Calculated properties

[r2SCAN+rVV10] NaLi2AsI6 in R3: hole effective mass in the ab plane = 2.8 m_0, c-axis hole effective mass = 1.5 m_0